BaSrZrTiO6 in F-43m was studied in SevenNet-l3i5+D3(BJ) (machine-learned potential), where its unit cell volume (40 atoms) equals 543.6 Å³.
Hf2NbN3 in Immm was studied in DFT (PBEsol), where its unit cell volume (Z = 2) equals 133.2 Å³.
Within DFT (r2SCAN), AlGaHfMoO8 in Cm is found to have a unit cell volume (24 atoms) of 293.7 Å³.
Fe2IrAl3 in P4/mmm was studied in DFT (PBEsol), where its unit cell volume equals 72.79 Å³, its number of formula units Z equals 1 and its volume per atom equals 12.13 Å³.
Ba8MnNb7O28 in Cm was studied in DFT (r2SCAN), where its unit cell volume (88 atoms) equals 1771 Å³.
Within MACE-MPA-0 (machine-learned potential), rhombohedral lanthanum iron oxide is found to have a unit cell volume (hexagonal axes, 30 atoms) of 376.5 Å³.
HfTiVCo9 in R3m was studied in DFT (PBE), where its unit cell volume (hexagonal axes) equals 428.4 Å³ and its number of atoms in the cell equals 36.
SrAg2GaSn in Imm2 was studied in DFT (r2SCAN), where its unit cell volume (10 atoms) equals 235.2 Å³ and its volume per atom equals 23.52 Å³.
Within DFT (r2SCAN), Ta2Mo in P4/mmm is found to have a unit cell volume (Z = 2) of 102.6 Å³.
SrZn2P2 in I4/mmm was studied in DFT (r2SCAN), where its unit cell volume equals 200.1 Å³, its number of atoms in the cell equals 10 and its volume per atom equals 20.01 Å³.
Within DFT (PBE), orthorhombic PtSi in Pnma is found to have a unit cell volume of 122.9 Å³, a number of formula units Z of 4 and a volume per atom of 15.37 Å³.
Within r²SCAN+rVV10, YBi2I3 in P31m is found to have a unit cell volume (Z = 2) of 602.6 Å³.
La4N2S3 in Pnnm was studied in DFT (r2SCAN), where its unit cell volume (18 atoms) equals 430.2 Å³ and its volume per atom equals 23.90 Å³.
ZrSn2O4 in I4/mmm was studied in DFT (r2SCAN), where its unit cell volume equals 206.5 Å³ and its number of formula units Z equals 2.
trigonal kalsilite (KAlSiO4) was studied in rSCAN, where its unit cell volume equals 200.6 Å³ and its number of formula units Z equals 2.
Within DFT (r2SCAN), Zr2TaC3 in P-3m1 is found to have a unit cell volume of 73.98 Å³ and a number of atoms in the cell of 6.
Within rev-vdW-DF2, CuGe2Pb3O6 in P4mm is found to have a unit cell volume (12 atoms) of 202.8 Å³.
Within PET-OMat-S (machine-learned potential), NiAgCu2 in I4/mmm is found to have a unit cell volume (Z = 2) of 103.7 Å³.
Li2MgIn in Fm-3m was studied in DFT (PBE), where its unit cell volume (16 atoms) equals 305.4 Å³.
Within DFT (r2SCAN), ordered Mg0.5Hg0.5S in Cm is found to have a unit cell volume (8 atoms) of 177.3 Å³.
Within r²SCAN+U, Na3Cr3SnO8 in R-3m is found to have a unit cell volume (hexagonal axes) of 511.6 Å³ and a number of formula units Z of 3.
Within DFT (r2SCAN), Mg5RhCu in P4/mmm is found to have a unit cell volume (7 atoms) of 132.2 Å³.
Within DFT (r2SCAN), GaAl3N4 in Pmn21 is found to have a unit cell volume of 170.4 Å³ and a number of atoms in the cell of 16.
Within SCAN+rVV10, ScCo2Ag in P4/mmm (remark: doubtful: it relaxed to a cell whose proportions differ from the given one's by over 8%) is found to have a unit cell volume (Z = 1) of 58.40 Å³ and a volume per atom of 14.60 Å³.